Calculated properties

| compound | symmetry | system | functional | remark | result |
|---|---|---|---|---|---|
| Ga4P2AsSb | P-4m2, no. 115 | on the lattice of In4P2AsSb | r2SCAN | - | mean distance to the nearest neighbour 2.623 Å; mean distance from the Ga site to its 4 nearest neighbours 2.651 Å |
| anatase TiO2 | I41/amd | +0.75% shear strain between [001] and [110] | HSE06 | - | mean distance to the nearest neighbour 1.928 Å; shortest distance from Ti to its first shell of neighbours 1.928 Å; longest distance from Ti to its first shell of neighbours 1.980 Å |
| AgAcPH | P4/nmm | +1.2% shear strain between [100] and [001] | r2SCAN | - | mean distance to the nearest neighbour 2.637 Å; shortest distance from H to its first shell of neighbours 2.582 Å; longest distance from H to its first shell of neighbours 2.601 Å |
| Pb2Nb2O7 | C2/m | on the lattice of Sn2Nb2O7 | r2SCAN | - | mean distance to the nearest neighbour 1.942 Å; mean distance from the Pb site to its 4 nearest neighbours 2.369 Å |
| (1 0 0) Al2BP3 surface | Imm2, no. 44 | 9.0 Å film | HSE06 | - | mean distance to the nearest neighbour 2.097 Å; distance between the film's outermost nuclei 7.652 Å; shortest distance between two atoms 1.922 Å |
| NbRu2 | P6_3/mmc, no. 194 | on the lattice of MoRu2 | r2SCAN | - | mean distance to the nearest neighbour 2.640 Å; mean distance from the Nb site to its 12 nearest neighbours 2.744 Å |
| InGa3BBi5 | R3m, no. 160 | on the lattice of InGa3BSb5 | r2SCAN | - | mean distance to the nearest neighbour 2.576 Å; mean distance from the Bi site to its first shell of neighbours 2.632 Å |
| CuAg | Fd-3m | on the lattice of PdAg | r2SCAN | - | mean distance to the nearest neighbour 2.825 Å; mean distance from the Cu site to its 12 nearest neighbours 2.825 Å |
| CaAuF5 | P-1, no. 2 | +1% biaxial strain in the (001) plane, other dimensions held | r2SCAN | - | mean distance to the nearest neighbour 1.996 Å; shortest distance from F to its first shell of neighbours 1.925 Å; longest distance from F to its first shell of neighbours 2.166 Å |
| (1 0 0) tetragonal thallium monosulfide surface | I4/mcm, no. 140 | 3.8 Å film | r2SCAN | - | mean distance to the nearest neighbour 2.729 Å; distance between the film's outermost nuclei 2.335 Å; shortest distance between two atoms 2.571 Å |
| Ru2Al | P-3m1 | on the lattice of Cu2Al | PBEsol | - | mean distance to the nearest neighbour 2.508 Å; mean distance from the Ru site to its 14 nearest neighbours 2.683 Å |
| Ti4ZrRh | P4/mmm | on the lattice of Hf4ZrRh | r2SCAN | - | mean distance to the nearest neighbour 2.922 Å; mean distance from the Ti site to its first shell of neighbours 3.096 Å |
| La3RuZn2 | P4/mmm | -2.4% biaxial strain in the (001) plane, other dimensions held | r2SCAN | - | mean distance to the nearest neighbour 3.098 Å; shortest distance from Ru to its first shell of neighbours 3.050 Å; longest distance from Ru to its first shell of neighbours 3.050 Å |
| (1 0 0) Rb2AgNbS4 surface | Fddd, no. 70 | 7.3 Å film | r2SCAN | - | mean distance to the nearest neighbour 2.547 Å; distance between the film's outermost nuclei 6.912 Å; shortest distance between two atoms 2.124 Å |
| (0 1 0) Sr2SbSnP surface | P2_1/m, no. 11 | 17.6 Å film | HSE06 | - | mean distance to the nearest neighbour 2.786 Å; distance between the film's outermost nuclei 16.38 Å; shortest distance between two atoms 2.405 Å |
| hexagonal LaBr3 | P63/m | (0001) surface, 6.7 Å film | HSE06 | - | mean distance to the nearest neighbour 2.969 Å; distance between the film's outermost nuclei 4.944 Å; shortest distance between two atoms 2.913 Å |
| Al6P3SbAs2 | Cm | on the lattice of Ga6P3SbAs2 | r2SCAN | - | mean distance to the nearest neighbour 2.405 Å; mean distance from the Al site to its 4 nearest neighbours 2.443 Å |
| dicobalt germanide (Co2Ge) | P4/nmm, no. 129 | (0 0 1) face, 5.8 Å film | r2SCAN | - | mean distance to the nearest neighbour 2.476 Å; distance between the film's outermost nuclei 3.484 Å; shortest distance between two atoms 2.473 Å |
| (1 0 0) YB2C surface | Pbam, no. 55 | 10.0 Å film | r2SCAN | - | mean distance to the nearest neighbour 1.817 Å; distance between the film's outermost nuclei 9.166 Å; shortest distance between two atoms 1.503 Å |
| (1 0 1) CaZn surface | Pm-3m, no. 221 | 10.2 Å film | r2SCAN | - | mean distance to the nearest neighbour 3.023 Å; distance between the film's outermost nuclei 7.981 Å; shortest distance between two atoms 3.007 Å |
| Ca2SeH2 | I4/mmm, no. 139 | on the lattice of Sr2SeH2 | r2SCAN | - | mean distance to the nearest neighbour 2.603 Å; mean distance from the Ca site to its 4 nearest neighbours 2.415 Å |
| ZnMnAsO | P4/nmm | spins 90° spiral | PBEsol | - | mean distance to the nearest neighbour 2.249 Å |
| MnIrGa | I4mm, no. 107 | on the lattice of MnCoGa | PBEsol | - | mean distance to the nearest neighbour 2.483 Å; mean distance from the Ir site to its 14 nearest neighbours 2.684 Å |
| ZnNbF6 | P312 | +2.4% biaxial strain in the (0001) plane, other dimensions held | r2SCAN | - | mean distance to the nearest neighbour 1.998 Å; shortest distance from Nb to its first shell of neighbours 1.991 Å; longest distance from Nb to its first shell of neighbours 1.991 Å |
| (11-20) PtNiO2 surface | R-3m, no. 166 | 5.7 Å film | PBEsol | not the ground state | mean distance to the nearest neighbour 1.901 Å; distance between the film's outermost nuclei 4.298 Å; shortest distance between two atoms 1.877 Å |
| Ga3AsBi2 | Cmc2_1, no. 36 | on the lattice of Ga3AsSb2 | r2SCAN | - | mean distance to the nearest neighbour 2.504 Å; mean distance from the Bi site to its 4 nearest neighbours 2.667 Å |
| Sn5S3Se2 | Immm, no. 71 | on the lattice of Pb5S3Se2 | PBEsol | - | mean distance to the nearest neighbour 2.960 Å; mean distance from the Sn site to its 6 nearest neighbours 2.992 Å |
| (0 1 0) Fe5Ni6Cu surface | Cmmm, no. 65 | 10.5 Å film | PBEsol | - | mean distance to the nearest neighbour 2.447 Å; distance between the film's outermost nuclei 8.833 Å; shortest distance between two atoms 2.423 Å |
| Zr2SnSiO8 | Imm2, no. 44 | on the lattice of Ge2SnSiO8 | r2SCAN | - | mean distance to the nearest neighbour 1.807 Å; mean distance from the Zr site to its 6 nearest neighbours 1.987 Å |
| Na2SrPbCl6 | R3, no. 146 | +3.38% shear strain between [11-20] and [1-100] | r2SCAN | - | mean distance to the nearest neighbour 2.783 Å; shortest distance from Sr to its first shell of neighbours 2.884 Å; longest distance from Sr to its first shell of neighbours 2.936 Å |
| thortveitite-type indium digermanate | C2/m, no. 12 | -3.6% biaxial strain in the (100) plane, other dimensions held | HSE06 | doubtful: two programs disagree under PBEsol | mean distance to the nearest neighbour 1.782 Å; shortest distance from O to its first shell of neighbours 1.708 Å; longest distance from O to its first shell of neighbours 1.726 Å |
| Mg3La3PdIn2 | - | (10-10) film, about 13 Å thick (on the ordered crystal's own axes), with Sn for the outermost In | PBEsol | - | mean distance to the nearest neighbour 2.971 Å; height between the outermost atoms 11.68 Å; distance from a replaced site to the nearest atom of the rest of the film 2.977 Å |